Simulation summary

r2SCAN shifted to the HSE06 gap gives Ca4PNSe (space group Cmcm, orthorhombic) a calculated onset energy in excess of the band gap Eg of 0.36 eV, a direct absorption edge (α = 10 μm⁻¹) of 3.04 eV, an α_dir(589 nm) of 1.2 per μm and a η_max of an ideal 0.5 μm thick solar cell (direct transitions only) of 16.0 %.

r2SCAN shifted to the HSE06 gap gives Pd2MoO6 (space group P42/mnm, tetragonal) a calculated onset energy in excess of the band gap Eg of 0.30 eV, a direct absorption edge (α = 10 μm⁻¹) of 1.19 eV, an α_dir(589 nm) of 67 per μm and a η_max of an ideal 0.5 μm thick solar cell (direct transitions only) of 21.3 %.

r2SCAN+rVV10 shifted to the HSE06 gap predicts that Bi3SbS6 (space group P21/m) has a calculated onset energy in excess of the band gap Eg of 0.21 eV, a direct absorption edge (α = 10 μm⁻¹) of 2.31 eV, an α_dir(589 nm) of 4.4 per μm and a η_max of an ideal 0.5 μm thick solar cell (direct transitions only) of 24.8 %.

r2SCAN+rVV10 shifted to the HSE06 gap gives Cs2CoPd2Se4 (space group Fmmm, orthorhombic) a calculated onset energy in excess of the band gap Eg of 0.37 eV, a direct absorption edge (α = 10 μm⁻¹) of 2.27 eV, an α_dir(589 nm) of 0.91 per μm and a η_max of an ideal 0.5 μm thick solar cell (direct transitions only) of 18.6 %.

r2SCAN+rVV10 shifted to the HSE06 gap gives Cs3KPo2 (space group P-4m2, tetragonal) a calculated onset energy in excess of the band gap Eg of 0.48 eV, a direct absorption edge (α = 10 μm⁻¹) of 3.14 eV, an α_dir(589 nm) of 0.00 per μm and a η_max of an ideal 0.5 μm thick solar cell (direct transitions only) of 9.4 %.

r2SCAN+rVV10 shifted to the HSE06 gap gives Cs2MgCd2Te4 (space group C2/m, monoclinic) a calculated onset energy in excess of the band gap Eg of 0.08 eV, a direct absorption edge (α = 10 μm⁻¹) of 3.46 eV, an α_dir(589 nm) of 0.00 per μm and a η_max of an ideal 0.5 μm thick solar cell (direct transitions only) of 11.1 %.

r2SCAN shifted to the HSE06 gap gives Li2SrNiH8 (space group P-3m1, trigonal) a calculated onset energy in excess of the band gap Eg of 1.68 eV, a direct absorption edge (α = 10 μm⁻¹) of 4.01 eV, an α_dir(589 nm) of 0.00 per μm and a η_max of an ideal 0.5 μm thick solar cell (direct transitions only) of 1.5 %.

r2SCAN+U shifted to the HSE06 gap gives Y4MgCr3O12 (space group P-1) a calculated onset energy in excess of the band gap Eg of 0.13 eV, a direct absorption edge (α = 10 μm⁻¹) of 4.90 eV, an α_dir(589 nm) of 5.5 per μm and a η_max of an ideal 0.5 μm thick solar cell (direct transitions only) of 19.2 %.

r2SCAN shifted to the HSE06 gap gives KIn5S8 (space group C2/m) a calculated onset energy in excess of the band gap Eg of 0.36 eV, a direct absorption edge (α = 10 μm⁻¹) of 3.12 eV, an α_dir(589 nm) of 0.00 per μm and a η_max of an ideal 0.5 μm thick solar cell (direct transitions only) of 7.7 %.

r2SCAN+rVV10 shifted to the HSE06 gap predicts that CaNd2Po4 (space group P2/m) (remark: 4f levels left out) has a calculated onset energy in excess of the band gap Eg of 1.13 eV, a direct absorption edge (α = 10 μm⁻¹) of 2.12 eV, an α_dir(589 nm) of 8.8 per μm and a η_max of an ideal 0.5 μm thick solar cell (direct transitions only) of 8.7 %.

r2SCAN shifted to the HSE06 gap gives Ac2N2Se (space group C2/c, monoclinic) a calculated onset energy in excess of the band gap Eg of 0.39 eV, a direct absorption edge (α = 10 μm⁻¹) of 3.06 eV, an α_dir(589 nm) of 1.5 per μm and a η_max of an ideal 0.5 μm thick solar cell (direct transitions only) of 18.4 %.

r2SCAN+rVV10 shifted to the HSE06 gap gives hexagonal CdTe a calculated onset energy in excess of the band gap Eg of 0.06 eV, a direct absorption edge (α = 10 μm⁻¹) of 3.04 eV, an α_dir(589 nm) of 4.4 per μm and a η_max of an ideal 0.5 μm thick solar cell (direct transitions only) of 28.0 %.

r2SCAN shifted to the HSE06 gap predicts that BiCo2GaS6 (space group P21/m) has a calculated onset energy in excess of the band gap Eg of 0.53 eV, a direct absorption edge (α = 10 μm⁻¹) of 1.96 eV, an α_dir(589 nm) of 17 per μm and a η_max of an ideal 0.5 μm thick solar cell (direct transitions only) of 17.9 %.

r2SCAN+rVV10 shifted to the HSE06 gap gives RbKMoSe4 (space group P21/m) a calculated onset energy in excess of the band gap Eg of 0.13 eV, a direct absorption edge (α = 10 μm⁻¹) of 2.06 eV, an α_dir(589 nm) of 14 per μm and a η_max of an ideal 0.5 μm thick solar cell (direct transitions only) of 25.1 %.

r2SCAN+rVV10 shifted to the HSE06 gap predicts that Ag2CdSnTe3S (space group Cm, monoclinic) has a calculated onset energy in excess of the band gap Eg of 0.05 eV, a direct absorption edge (α = 10 μm⁻¹) of 1.59 eV, an α_dir(589 nm) of 18 per μm and a η_max of an ideal 0.5 μm thick solar cell (direct transitions only) of 20.5 %.

r2SCAN+rVV10 shifted to the HSE06 gap gives Cs2Ca2US6 (space group C2/m, monoclinic) a calculated onset energy in excess of the band gap Eg of 0.40 eV, a direct absorption edge (α = 10 μm⁻¹) of 3.03 eV, an α_dir(589 nm) of 0.00 per μm and a η_max of an ideal 0.5 μm thick solar cell (direct transitions only) of 6.9 %.